DFT results

We ran r2SCAN meta-GGA on AcH$_{2}$ (No. 225) and found that its imaginary part of the interband dielectric function at 0.5 eV is 0.00, its imaginary part of the interband dielectric function at 0.75 eV is 0.00, its imaginary part of the interband dielectric function at 1 eV is 0.00, its imaginary part of the interband dielectric function at 1.25 eV is 0.00, its imaginary part of the interband dielectric function at 1.5 eV is 0.00 and its imaginary part of the interband dielectric function at 2 eV is 2.0.